At the r2SCAN+rVV10 level, amorphous Sb42Se58 (remark: a learned potential made the glass; its conductivities tend to be high) shows a glass-limit thermal conductivity at 300 K from Cahill's formula of 0.26 W/m-K, a high-temperature limit of the Cahill-Pohl minimum thermal conductivity of 0.26 W/m-K, a longitudinal wave velocity of 2.25 km/s and a shear sound velocity of 1.20 km/s.
At the r2SCAN+rVV10 level, CsScSnCl6 in P312 (remark: elastically unstable) shows a stiffness coefficient c11 of 25.4 GPa, a stiffness coefficient c12 of 24.7 GPa, a stiffness coefficient c13 of 12.5 GPa, a stiffness coefficient c33 of 12.8 GPa, a stiffness coefficient c44 of 7.5 GPa and a stiffness coefficient c15 of 3.4 GPa.
According to r2SCAN+rVV10, a film of monoclinic TaSb2(20-1) on monoclinic Bi2O3(010) has a minimum distance across the interface d_min of 1.78 angstrom and an interface dipole Δ of 1.13 eV.
According to r2SCAN+rVV10 shifted to the HSE06 gap, CdZnSe2 in Pmn21 has a refractive index na at 589 nm of 2.71, a refractive index along the b axis at 589 nm of 2.77 and a RI at 589 nm (along c) of 2.78.
According to HSE06, the (10-1) surface of Ca2ScMoO6 in P21/c (ending in O over O and O, from the bulk band edges) has an E_vac − E_VBM of 4.42 eV.
At the r2SCAN level, GaZn3Pt6 in P2_1/m shows a Drude plasma frequency of 4.06 eV, an rms band velocity at the Fermi level of 5.12 ×10⁵ m/s, a figure of merit ρ0λ of 16.7 ×10⁻¹⁶ Ω m², a ħω_p,min of 3.15 eV, a max. plasma freq. of 4.64 eV and a ρ0λ along the best axis of 13.1 ×10⁻¹⁶ Ω m².
At the r2SCAN level, BaAgIn5 in P4/mmm shows a Ba 5p orbital occupancy per atom of 5.9, a mean energy of the filled barium 5p states measured from the Fermi level of -13.51 eV, an Ag 4d orbital occupancy per atom of 9.7, a mean energy of the filled silver 4d states measured from the Fermi level of -5.49 eV, an In 5s orbital occupancy per atom of 1.4 and a mean energy of the filled indium 5s states measured from the Fermi level of -5.05 eV.
According to PBEsol, Sr4ZnIn in P4/mmm has a room-temperature resistivity of 35.0 μΩ cm.